Computed values

PET-OMat-S (machine-learned potential) predicts that TlGeSbBr<sub>6</sub> (P312, no. 149) has a single-crystal elastic constant C44 of 5.12 GPa, a ν<sub>H</sub> of 0.332, a polycrystalline P-wave velocity of 2.123 km s⁻¹, a polycrystalline transverse sound velocity of 1.064 km s⁻¹ and a θ<sub>D</sub>^el of 105.6 K.
PET-MAD-S 1.6 (machine-learned potential) predicts that BaP<sub>2</sub>O<sub>6</sub> (P-31m, no. 162) has a single-crystal elastic constant C44 of 71.39 GPa, a ν<sub>H</sub> of 0.223, a polycrystalline P-wave velocity of 7.780 km s⁻¹, a polycrystalline transverse sound velocity of 4.644 km s⁻¹ and a θ<sub>D</sub>^el of 672.0 K.
PET-OMAD-S (machine-learned potential) gives NbW5V2 (I4/mmm) a single-crystal elastic constant C44 of 81.97 GPa, a ν<sub>H</sub> of 0.345, a polycrystalline P-wave velocity of 4.878 km s⁻¹, a polycrystalline transverse sound velocity of 2.374 km s⁻¹ and a θ<sub>D</sub>^el of 320.4 K.
DFT (r2SCAN) gives MgGeAs<sub>2</sub> (I-42d, no. 122) a single-crystal elastic constant C44 of 42.06 GPa, a frequency of the highest optical mode at Γ in the computed cell of 294.6 cm-1, a ν<sub>H</sub> of 0.290, a polycrystalline P-wave velocity of 4.891 km s⁻¹, a polycrystalline transverse sound velocity of 2.662 km s⁻¹ and a θ<sub>D</sub>^el of 303.8 K.
PET-OMat-S (machine-learned potential) gives Zr<sub>5</sub>Mn<sub>3</sub> (P4/mmm, no. 123) a single-crystal elastic constant C44 of 6.46 GPa and a ν<sub>H</sub> of 0.407.
MACE-MPA-0 (machine-learned potential) predicts that PdPt<sub>2</sub>NiGe<sub>2</sub> (P3m1, no. 156) has a single-crystal elastic constant C44 of 45.44 GPa, a ν<sub>H</sub> of 0.380, a polycrystalline P-wave velocity of 3.902 km s⁻¹, a polycrystalline transverse sound velocity of 1.715 km s⁻¹ and a θ<sub>D</sub>^el of 232.4 K.
MACE-MPA-0 (machine-learned potential) gives Sc2PdAl3 (R-3m) a single-crystal elastic constant C44 of 62.80 GPa, a ν<sub>H</sub> of 0.255, a polycrystalline P-wave velocity of 6.508 km s⁻¹, a polycrystalline transverse sound velocity of 3.730 km s⁻¹ and a θ<sub>D</sub>^el of 473.7 K.
SevenNet-0 (machine-learned potential) gives NaZnAsO<sub>4</sub> (I-4, no. 82) a single-crystal elastic constant C44 of 26.24 GPa, a ν<sub>H</sub> of 0.295, a polycrystalline P-wave velocity of 4.112 km s⁻¹, a polycrystalline transverse sound velocity of 2.216 km s⁻¹ and a θ<sub>D</sub>^el of 297.2 K.
PET-OMAD-S (machine-learned potential) predicts that Y<sub>2</sub>Sc<sub>2</sub>CSb<sub>2</sub> (I4/mmm, no. 139) has a single-crystal elastic constant C44 of 25.14 GPa, a ν<sub>H</sub> of 0.260, a polycrystalline P-wave velocity of 4.868 km s⁻¹, a polycrystalline transverse sound velocity of 2.771 km s⁻¹ and a θ<sub>D</sub>^el of 327.9 K.
DFT (r2SCAN) gives NiHgC<sub>6</sub>N<sub>6</sub> (Fm-3m, no. 225) a single-crystal elastic constant C44 of 4.00 GPa, a ν<sub>H</sub> of 0.435, a polycrystalline P-wave velocity of 5.061 km s⁻¹, a polycrystalline transverse sound velocity of 1.713 km s⁻¹ and a θ<sub>D</sub>^el of 205.5 K.
PET-OMAD-S (machine-learned potential) gives SnHfO<sub>3</sub> (R3m, no. 160) a single-crystal elastic constant C44 of 47.82 GPa, a ν<sub>H</sub> of 0.311, a polycrystalline P-wave velocity of 4.975 km s⁻¹, a polycrystalline transverse sound velocity of 2.606 km s⁻¹ and a θ<sub>D</sub>^el of 359.5 K.
hybrid DFT (HSE06) gives Mn2FeIn (F-43m) (remark: not the ground state) a single-crystal elastic constant C44 of 81.15 GPa, a highest spin magnetic moment among all atomic sites of 4.418 μ_B and a ν<sub>H</sub> of 0.297.
PET-OMat-S (machine-learned potential) predicts that SrNi<sub>2</sub>Cu<sub>3</sub> (P6/mmm, no. 191) has a single-crystal elastic constant C44 of 56.17 GPa, a ν<sub>H</sub> of 0.301, a polycrystalline P-wave velocity of 4.627 km s⁻¹, a polycrystalline transverse sound velocity of 2.467 km s⁻¹ and a θ<sub>D</sub>^el of 331.0 K.
PET-OMat-S (machine-learned potential) gives PtZn<sub>3</sub> (I4/mmm, no. 139) a single-crystal elastic constant C44 of 67.06 GPa and a ν<sub>H</sub> of 0.350.
HSE12 predicts that HfAgZn<sub>2</sub> (F-43m, no. 216) has a single-crystal elastic constant C44 of 55.94 GPa and a ν<sub>H</sub> of 0.368.
PET-OMAD-S (machine-learned potential) gives YCu<sub>2</sub>Al<sub>3</sub> (P6/mmm, no. 191) a single-crystal elastic constant C44 of 70.10 GPa, a ν<sub>H</sub> of 0.214, a polycrystalline P-wave velocity of 6.035 km s⁻¹, a polycrystalline transverse sound velocity of 3.639 km s⁻¹ and a θ<sub>D</sub>^el of 472.9 K.